Simulation summary

IrAs3O9 (space group P-1, triclinic) by r2SCAN => electron effective mass at 10° from the b axis 0.57 mₑ, electron mass 10° off the [101] direction 0.70 mₑ, electron effective mass at 32° from the a axis 0.84 mₑ
AgBiSCl2 (space group Cmcm, orthorhombic), H_i defect by r²SCAN with HSE06 band edges => full width at half maximum of the emission band at room temperature for hole capture at charge 0 0.50 eV
AgAlTeSe (space group Cc, monoclinic), holes by r²SCAN+SOC => maximum S²σ/τ at room temperature 14 ×10¹⁰ W/(m K² s), maximum S²σ/τ at 600 K 27 ×10¹⁰ W/(m K² s), maximum S²σ/τ at 900 K 33 ×10¹⁰ W/(m K² s)
MgAg3Au4 (space group I4/mmm, tetragonal) by r2SCAN => absorption cross section per particle volume (C_abs/V) for a small sphere immersed in water, 400 to 700 nm 30 μm²/μm³, absorption cross section per particle volume (C_abs/V) for a small sphere immersed in water, 700 to 1350 nm 1.5 μm²/μm³
ZnMnBr4 (space group R-3m, rhombohedral) by r²SCAN+U+rVV10 => absolute value of the nuclear quadrupole coupling constant of manganese 0.922 MHz, highest NQR transition frequency for Mn 0.267 MHz
4H-carborundum, F_C–O_i complex by r2SCAN (remark: at or just beyond a band edge in HSE06) => charge-state transition level (0/-) referenced to the VBM 2.70 eV
RbKCaPbO4 (space group P2/m, monoclinic) by optB88-vdW => formation enthalpy -2.00 eV per atom
Ta5S2 (space group I4/mmm), (001) surface by r²SCAN+rVV10 => WF 3.97 eV
Ba2Au3Ga4Si (space group P-4m2, tetragonal) by r2SCAN => interband contribution to ε_2 at 3 eV 11, interband contribution to ε_2 at 5 eV 5.5
Ag2CdSnSe3S (space group Cm, monoclinic) by r²SCAN+SOC (remark: The undoped crystal's own electrons and holes change the coefficient by 10 μV/K or more up to 10¹⁹ per cm³ at 600 K and up to 10²⁰ at 900 K, and the second set's often at heavier doping and lower temperature too. Those values, of which some even have their sign reversed, hang on the gap, and on giving electrons and holes the same relaxation time. r2SCAN usually makes a gap too narrow. HSE06 gives these bands a gap of 0.81 eV) => smallest eigenvalue of the σ/τ tensor at zero doping and 300 K 0.0066 ×10¹⁸ per Ω m s, smallest eigenvalue of the σ/τ tensor at zero doping and 600 K 0.24 ×10¹⁸ per Ω m s, smallest eigenvalue of the σ/τ tensor at zero doping and 900 K 0.97 ×10¹⁸ per Ω m s
BaSn2Te3 (space group P-3m1, trigonal), P3m1-type order, 17% pairs of dissimilar atoms by vdW-DF3-opt1 (remark: doubtful: it includes the strain energy of another functional's geometry) => energy difference ΔE with respect to the P-3m1 arrangement having 33% dissimilar-atom pairs -12.19 meV atom⁻¹
P63/mmc Re(0001) on Fd-3m MgAl2O4(111) by r²SCAN+rVV10 (remark: this method failed a lab check: work of separation) => work of separation 2.67 J m⁻²